## TaRu₈ (space group I4/mmm, tetragonal)
PET-OMat-S (machine-learned potential) results
cell volume (18 atoms): 257.4 Å³
volume per atom: 14.30 Å³

## Zr₇WN₈ (space group Fm3̄m, cubic)
r2SCAN+rVV10 results
cell volume (64 atoms): 748.8 Å³

## Rh4Pd2Sn2B (space group I4/mmm)
r2SCAN results
cell volume (18 atoms): 262.8 Å³

## Cs2MnTe3O12 (space group R-3m)
r2SCAN results
cell volume (hexagonal axes): 768.4 Å³
number of formula units Z: 3